Computed values

Within r2SCAN meta-GGA, langasite-type HfGa<sub>5</sub>La<sub>3</sub>O<sub>14</sub> is found to have an effective mass of electrons of 0.45 m_e.
A silicon vacancy next to a carbon dopant on a silicon site (VSi–CSi) in zinc-blende Si<sub>0.5</sub>Ge<sub>0.5</sub> (long-range-ordered alloy) was studied in HSE06 hybrid DFT (remark: C_Si–v_Si(-2) can rearrange into a lower defect; C_Si–v_Si can rearrange into a lower defect), where its (1-/2-) level relative to the valence band maximum equals 0.71 eV and its (1-/2-) level's depth below the conduction band minimum equals 0.38 eV.